| Formula | Symmetry | Method | Reflectivity for light of wavelength 450 nm [%] | Reflectivity for light of wavelength 550 nm [%] | Reflectivity for light of wavelength 633 nm [%] | Reflectivity for light of wavelength 650 nm [%] |
|---|---|---|---|---|---|---|
| ZrRuAl$_5$ | P4/mmm | r²SCAN | 43 | 48 | 54 | 53 |
| Mg$_{14}$CuZn | P$\bar{6}$m2 | r²SCAN | 90 | 90 | 89 | 89 |
| NbCoPd | Cmcm | r²SCAN | 56 | 57 | 56 | 57 |
| AgSb$_6$Te$_{10}$ | R$\bar{3}$m | r2SCAN+rVV10 | 72 | 67 | 66 | 65 |
| Y8Te3Se3S | R-3m | r2SCAN+rVV10 | 38 | 46 | 52 | 52 |
| SrZn$_2$Al$_4$ | Cmmm | r²SCAN | 71 | 70 | 71 | 71 |
| Y$_3$Os | Pnma | r²SCAN | 53 | 52 | 52 | 52 |
| Sc3Rh2Cu | P4/mmm | r²SCAN | 31 | 43 | 56 | 58 |
| VCo$_7$ | P$\bar{6}$m2 | r²SCAN | 70 | 66 | 66 | 66 |
| Mn2FeB2 | P4/mbm | r²SCAN | 47 | 59 | 61 | 61 |
| BaCaAl$_4$ | P$\bar{3}$m1 | r²SCAN | 60 | 55 | 60 | 61 |
| WNi$_4$Pt | F$\bar{4}$3m | r²SCAN | 61 | 69 | 67 | 67 |